Computed values

SrGaH5 (strontium gallium hydride) [Pnma] / r²SCAN / electron DOS effective mass 1.0 m₀ / effective DOS Nc (T = 300 K) 2.5e+19 per cm³ / gap to the next-higher conduction band 0.09 eV / effective mass of holes 4.4 m₀ / hole density-of-states effective mass 9.6 m₀ / effective density of states for holes at T = 300 K 7.5e+20 per cm³
C18H12BeN2O2S2 [Aea2] / r²SCAN+rVV10 / electron DOS effective mass 4.6 m₀ / effective DOS Nc (T = 300 K) 2.5e+20 per cm³ / gap to the next-higher conduction band 0.00 eV / effective mass of holes 6.8 m₀ / hole density-of-states effective mass 6.1 m₀ / effective density of states for holes at T = 300 K 3.8e+20 per cm³
Na2BaOsO5 (sodium barium osmium oxide) [Immm] / r²SCAN / electron DOS effective mass 1.3 m₀ / effective DOS Nc (T = 300 K) 3.6e+19 per cm³ / separation between the lowest conduction band and the next one of the same spin 0.67 eV / effective mass of holes 4.9 m₀ / hole density-of-states effective mass 6.2 m₀ / effective density of states for holes at T = 300 K 3.8e+20 per cm³
Pr6RuBr10 [P-1] / r²SCAN+rVV10 / electron DOS effective mass 5.9 m₀ / effective DOS Nc (T = 300 K) 3.6e+20 per cm³ / separation between the lowest conduction band and the next one of the same spin 0.01 eV / effective mass of holes 6.3 m₀ / hole density-of-states effective mass 4.5 m₀ / effective density of states for holes at T = 300 K 2.4e+20 per cm³